Computed values

Task: estimate the vdW-DF3-opt2 result for Ba2SrBr6 in P-62m (remark: without LO-TO splitting).
Answer: highest zone-center phonon 146 cm⁻¹

Q: What does DFT (PBEsol) give for cubic CuSnBi in F-43m (at a pressure of 4.5 GPa) (remark: without LO-TO splitting)?
A: The highest zone-center phonon is 130 cm⁻¹.

Q: What does r2SCAN+rVV10 give for trigonal Rb2GdTmS4 in P-3m1?
A: The net moment without the 4f moments of Tm is 0.00 μB per formula unit.

Task: estimate the DFT (r2SCAN) result for monoclinic InCrS2 in Cm.
Answer: magnetic moment 0.00 μB per atom

Task: estimate the DFT (r2SCAN) result for trigonal CaMgCu2Ge2 in P-3m1.
Answer: plasma frequency 4.78 eV, rms Fermi velocity 6.88 ×10⁵ m/s, resistivity times mean free path 15.4 ×10⁻¹⁶ Ω m², lowest plasma frequency 4.40 eV, highest plasma frequency 4.96 eV and resistivity times mean free path along best axis 14.7 ×10⁻¹⁶ Ω m²

Task: estimate the DFT (r2SCAN) result for cubic La3CoSn in Pm-3m (under biaxial strain of +0.8% in the (111) plane) (remark: without LO-TO splitting).
Answer: highest zone-center phonon 121 cm⁻¹

Q: What does DFT (r2SCAN) give for tetragonal YAgF4 in I41md?
A: The computed least direct gap is 2.78 eV.

Q: What does DFT (r2SCAN) give for orthorhombic BaPd5Au7 in Imm2?
A: The reflectance (450 nm) is 47 %, the reflectance (550 nm) is 50 %, the reflectance (633 nm) is 55 % and the reflectance (650 nm) is 56 %.

Q: What does r2SCAN+D3(BJ)-ATM give for tetragonal CsRbGeBr4 in I4mm (under biaxial strain of -1% in the (110) plane) (remark: doubtful)?
A: The mean electronic relative permittivity is 4.789 and the long-wavelength refractive index (mean over directions) is 2.188.

Task: estimate the DFT (r2SCAN) result for orthorhombic Ba2PO3N in Pnma.
Answer: mean Bader basin volume (Ba) 23.4 Å³, mean Bader basin volume (P) 3.1 Å³, mean Bader basin volume (O) 15.1 Å³ and mean Bader basin volume (N) 17.2 Å³

Task: estimate the SOGGA result for zinc-blende aluminum nitride (+1.5% strain along [111], no Poisson relaxation).
Answer: energy relative to the unstrained cell 3.096 meV/atom and uniaxial stress, positive in tension 6.462 GPa

Q: What does DFT (r2SCAN) give for ZrRuO4 in P21/c?
A: The magnetic moment is 0.00 μB per atom.